{"compound": "Ca2InN", "space_group": "Cmcm", "method": "r2SCAN meta-GGA", "volume of the conventional unit cell [Å³]": 351.2, "number of formula units Z": 4}
{"compound": "BaTiP2", "space_group": "R-3m", "method": "HSE06 hybrid DFT", "cell volume (hexagonal axes) [Å³]": 269.9, "number of formula units Z": 3}